First-principles data

DFT-PBE gives WP (I4_1md, #109) a unit-cell volume of 117.5 Å³ and a number of atoms in the cell of 8.